Calculated properties

## Ge$_{39}$Te$_{7}$Se$_{54}$ glass (at.%)
r²SCAN+rVV10 results
remark: a learned potential made the glass
vibrational entropy S$_{vib}$ at 300 K: 4.86 k_B per atom
zero-point vibrational energy (ZPVE): 27.2 meV per atom